Pd3Rb2Te4 (Fmmm), temperature: 300; Boltzmann equation in r2SCAN; average lattice thermal conductivity at 300 K (r2SCAN) 0.53 W m-1 K-1; worst-direction phonon thermal conductivity k_ph at 300 K (Boltzmann transport, r2SCAN) 0.24 W m-1 K-1; ratio of maximum to minimum directional lattice thermal conductivity at 300 K from the Boltzmann transport equation with the r2SCAN functional 2.94; average phonon broadening relative to mode frequency at 300 K from the BTE with the r2SCAN functional 3.40 %; relative coherence contribution to the lattice thermal conductivity at 300 K (BTE, r2SCAN) 13.00 %